| Compound | Space group | Functional | Average Bader charge of Cs [e] | Average Bader charge of Pa [e] | Average Bader charge of H [e] | Average Bader charge of Cl [e] |
|---|---|---|---|---|---|---|
| PaCsH2Cl8 | P-1, triclinic | r²SCAN+rVV10 | 0.89 | 2.67 | 0.35 | -0.53 |